When tetragonal La2Pd3AuAl4 (P-4m2, No. 115) is calculated with DFT (r2SCAN), the elastic constant (C11) is 152 GPa, the elastic constant (C12) is 61.9 GPa, the elastic constant (C13) is 92.0 GPa, the elastic constant (C33) is 133 GPa, the elastic constant (C44) is 32.1 GPa and the elastic constant (C66) is 4.9 GPa.
When monoclinic Ti4RuS8 (C2/m, No. 12) is calculated with DFT (r2SCAN), the elastic constant (C46) is -5.9 GPa.
When monoclinic Ca2LaRuO6 (Pc, No. 7) is calculated with r²SCAN and HSE06, the elastic constant (C44) is 67.8 GPa, the elastic constant (C55) is 54.3 GPa, the elastic constant (C66) is 75.5 GPa, the elastic constant (C15) is -2.1 GPa, the elastic constant (C25) is 14.7 GPa and the elastic constant (C35) is -14.1 GPa.
We ran DFT (r2SCAN) on AgMg(SO4)2 (P-1) and found that its elastic constant (C24) is -3.2 GPa, its elastic constant (C25) is 5.9 GPa, its elastic constant (C26) is -22.9 GPa, its elastic constant (C34) is 13.7 GPa, its elastic constant (C35) is 2.0 GPa and its elastic constant (C36) is -9.5 GPa.